Formula & Space group & Case & Theory & Frequency below which heat is carried in 100 nm grains (50%) [cm-1] & Frequency below which heat is carried in 100 nm grains (90%) [cm-1] \\
\hline
CsIn$_7$S$_9$ & Pmmn & T = 300 K & r²SCAN+rVV10 & 49 & 133 \\